Simulation summary

orthorhombic MnSeO4 (manganese(II) selenate) (Cmcm) by LDA (remark: other calculations of this phase find no net moment) -> net moment 5.00 μB/formula unit
MnCoPd2Ni8 (P-1) by BEEF-vdW (remark: another spin order may be lower) -> net moment 10.73 μB/formula unit